First-principles data

SnGe4Te5 [R3m], temperature: 600, bands: hse06
functional: Boltzmann transport at a constant relaxation time (r2SCAN's bands fitted to HSE06's, with spin-orbit coupling)
S (undoped, T = 600 K): -242 μV K⁻¹